First-principles data

According to PET-OMat-S (machine-learned potential), Au2 Ga2 Hf1 Sr1 [P-6m2, No. 187] has a unit cell volume (6 atoms) of 130.9 Å³.
At the PET-OMat-S (machine-learned potential) level, spinel Y2CdSe4 [Fd-3m, No. 227] shows a volume of the unit cell (56 atoms) of 1645 Å³.
According to r2SCAN, m-ZrO2 has a unit cell volume (Z = 4) of 141.7 Å³.
According to PBEsol, Ba4 Cd1 Li3 Pd4 Zn4 [R3m, No. 160] has a volume of the unit cell (hexagonal axes, Z = 3) of 1152 Å³ and a volume per atom of 24.00 Å³.